orthorhombic ordered ScGe0.25Si0.75 (space group Pmm2) by PBEsol => volume of the conventional unit cell (8 atoms) 142.9 Å³
monoclinic Pb2Hg2SSe3 (space group Cm) by MACE-MPA-0 (machine-learned potential) (remark: doubtful: it relaxed to a cell whose proportions differ from the given one's by over 8%) => unit cell volume 470.8 Å³, number of formula units Z 2